formula  space group  system  functional  remark  result
InCd2N  R-3m, rhombohedral  -  DFT-r2SCAN  -  phonon-induced electrical resistivity parallel to the basal plane at 300 K 35.98 μΩ-cm; c-axis electron-phonon resistivity at 300 K 68.43 μΩ-cm; dimensionless electron–phonon coupling λel-ph 0.747; electronic mean free path at T = 300 K 4.495 nm
HfMoC  P31m  -  DFT-PBEsol  doubtful  phonon-induced electrical resistivity parallel to the basal plane at 300 K 96.73 μΩ-cm; c-axis electron-phonon resistivity at 300 K 105.9 μΩ-cm; dimensionless electron–phonon coupling λel-ph 0.500; electronic mean free path at T = 300 K 3.061 nm
LaAu2ZnAl2  P-3m1  -  DFT-r2SCAN  -  phonon-induced electrical resistivity parallel to the basal plane at 300 K 26.89 μΩ-cm; c-axis electron-phonon resistivity at 300 K 89.33 μΩ-cm; dimensionless electron–phonon coupling λel-ph 0.935; electronic mean free path at T = 300 K 4.410 nm
In4Ni2Y  I4/mmm, tetragonal  -  DFT-r2SCAN  doubtful  phonon-induced electrical resistivity parallel to the basal plane at 300 K 60.41 μΩ-cm
Ir2Si3  P-3m1, trigonal  using the Co2Si3 cell parameters  DFT-r2SCAN  -  phonon-induced electrical resistivity parallel to the basal plane at 300 K 14.98 μΩ-cm; c-axis electron-phonon resistivity at 300 K 22.65 μΩ-cm; dimensionless electron–phonon coupling λel-ph 0.346; electronic mean free path at T = 300 K 12.61 nm
AlNb3C2  P6_3/mmc, hexagonal  -  DFT-PBEsol  -  phonon-induced electrical resistivity parallel to the basal plane at 300 K 36.90 μΩ-cm; c-axis electron-phonon resistivity at 300 K 71.26 μΩ-cm; dimensionless electron–phonon coupling λel-ph 0.398; electronic mean free path at T = 300 K 6.320 nm